| crystal | space group | method | result |
|---|---|---|---|
| wurtzite GaP | P63mc | DFT (LDA) | cell volume 80.24 Å³; number of formula units Z 2; volume per atom 20.06 Å³ |
| TiTaCu | P4/nmm | DFT (r2SCAN) | cell volume 92.82 Å³; number of formula units Z 2; volume per atom 15.47 Å³ |
| CoInF7 | P21 | r2SCAN+U+rVV10 | unit cell volume 210.4 Å³; number of formula units Z 2; volume per atom 11.69 Å³ |
| Hg₃AsPCl₂ | P1 | rev-vdW-DF2 | cell volume V 196.3 Å³; number of atoms in the cell 7 |
| Pb4S2SeTe | R3m | MACE-MPA-0 (machine-learned potential) | volume of the conventional unit cell (hexagonal axes) 718.7 Å³; number of formula units Z 3 |
| Cu₃Pt | Pm3̄m | DFT (LDA) | unit cell volume 47.68 Å³; number of formula units Z 1 |
| Zn₆S₃SeTe₂ | Pmm2 | MACE-MPA-0 (machine-learned potential) | conventional cell volume 285.2 Å³; number of atoms in the cell 12; volume per atom 23.77 Å³ |
| CrRh | Amm2 | DFT (r2SCAN) | cell volume (12 atoms) 151.8 Å³ |
| Y2GaInN4 | I-4m2 | DFT (PBEsol) | cell volume 208.4 Å³; number of formula units Z 2 |
| LiAg₃ZrSe₄ | P4̄3m | r2SCAN+SOC | unit cell volume (Z = 1) 237.2 Å³; volume per atom 26.35 Å³ |
| Ca3In2O6 | C2/m | DFT (r2SCAN) | volume of the conventional unit cell (22 atoms) 304.0 Å³; volume per atom 13.82 Å³ |
| LaIn2Al2 | I4/mmm | PET-MAD-S 1.6 (machine-learned potential) | unit cell volume 237.4 Å³; number of atoms in the cell 10 |